## orthorhombic NaAgMoO4 [Pnma]
DFT-r2SCAN results
strongest infrared line: 809 cm-1
strongest infrared line's intensity: 1180 km/mol
total infrared intensity: 3331 km/mol
highest polar longitudinal frequency: 904 cm-1

## tetragonal TmMgSn [I4/mmm]
DFT-HSE06 results
undoped conductivity over relaxation time (a, 300 K): 280 ×10¹⁸ per Ω m s
undoped conductivity over relaxation time (a, 600 K): 290 ×10¹⁸ per Ω m s
undoped conductivity over relaxation time (a, 900 K): 290 ×10¹⁸ per Ω m s
undoped conductivity over relaxation time (c, 300 K): 110 ×10¹⁸ per Ω m s
undoped conductivity over relaxation time (c, 600 K): 110 ×10¹⁸ per Ω m s
undoped conductivity over relaxation time (c, 900 K): 110 ×10¹⁸ per Ω m s